formula, symmetry, case, lab value, functional, remark, result
YInTeO₆, P3̄1c, -, -, r2SCAN, -, electron effective mass 0.43 m_0
RbRhF₄, I4/mcm, -, -, r²SCAN shifted to the HSE06 gap, -, long-wavelength refractive index 1.72; optical permittivity ε_opt 2.97; real refractive index (589 nm) 1.79; birefringence in the long-wavelength limit 0.109; Δn(589 nm) 0.170; V-number 13
CaB2O4, Pbcn, -, density 2.702 g/cm³ (I), r2SCAN, -, energy above the convex hull 22 meV per atom; cohesive energy Ec 6.60 eV/atom; density ρ 2.71 g/cm³
KNaO, P4/nmm, -, -, r2SCAN, -, per-axis rms displacement of K atoms from equilibrium at 298 K 0.157 Å; per-axis rms displacement of Na atoms from equilibrium at 298 K 0.115 Å; per-axis rms displacement of O atoms from equilibrium at 298 K 0.112 Å
YbPtIn₂, Cmcm, -, -, r2SCAN, -, elastic shear modulus 32.9 GPa; modulus of elasticity 87.3 GPa; Poisson's ratio 0.33; density ρ 11.1 g/cm³; bulk modulus under hydrostatic loading 84.3 GPa; Ranganathan–Ostoja-Starzewski anisotropy index 0.92
Fm-3m CdF2(110) on P42/mnm MgF2(110), -, -, -, r²SCAN+rVV10 with HSE06 band edges, -, valence-band offset (CdF₂ minus MgF₂) 0.745 eV; conduction-band offset (CdF₂ minus MgF₂) -3.66 eV
CuGa(SO₄)₂, C2/m, holes in the valence band, -, HSE06 + spin-orbit coupling, "The holes are so heavy that they may hop rather than move in bands, which the calculation assumes", maximum S²σ/τ at 300 K 7.8 ×10¹⁰ W/(m K² s); maximum S²σ/τ at 600 K 6.1 ×10¹⁰ W/(m K² s); maximum S²σ/τ at 900 K 4.6 ×10¹⁰ W/(m K² s)
A-type Tm₂SiO₅, -, -, -, r2SCAN, -, "κL along the highest-κ direction at 300 K (r2SCAN, BTE) 4.49 W/m·K"